{"compound": "Ba11In6O3", "space_group": "I4/mcm", "method": "r²SCAN", "vibrational entropy at 50 K [J/(mol K)]": 220, "vibrational entropy at 100 K [J/(mol K)]": 476, "vibrational entropy at 200 K [J/(mol K)]": 790, "vibrational entropy at 298 K [J/(mol K)]": 982, "vibrational entropy at 600 K [J/(mol K)]": 1326, "vibrational entropy at 1000 K [J/(mol K)]": 1580}
{"compound": "Cu2InGaSe4", "space_group": "I-42m", "method": "r²SCAN", "vibrational entropy at 50 K [J/(mol K)]": 44.0, "vibrational entropy at 100 K [J/(mol K)]": 116.8, "vibrational entropy at 200 K [J/(mol K)]": 228.8, "vibrational entropy at 298 K [J/(mol K)]": 303.2, "vibrational entropy at 600 K [J/(mol K)]": 439.2, "vibrational entropy at 1000 K [J/(mol K)]": 540.0}
{"compound": "ZnAl2S4 (zinc thioaluminate)", "space_group": "I-4", "method": "r²SCAN", "vibrational entropy at 50 K [J/(mol K)]": 13.3, "vibrational entropy at 100 K [J/(mol K)]": 47.6, "vibrational entropy at 200 K [J/(mol K)]": 116.9, "vibrational entropy at 298 K [J/(mol K)]": 172.2, "vibrational entropy at 600 K [J/(mol K)]": 283.5, "vibrational entropy at 1000 K [J/(mol K)]": 371.0}
{"compound": "K2PdF6 (potassium hexafluoropalladate(IV))", "space_group": "P-3m1", "method": "r²SCAN", "vibrational entropy at 50 K [J/(mol K)]": 28.8, "vibrational entropy at 100 K [J/(mol K)]": 85.5, "vibrational entropy at 200 K [J/(mol K)]": 182.7, "vibrational entropy at 298 K [J/(mol K)]": 254.7, "vibrational entropy at 600 K [J/(mol K)]": 397.8, "vibrational entropy at 1000 K [J/(mol K)]": 509.4}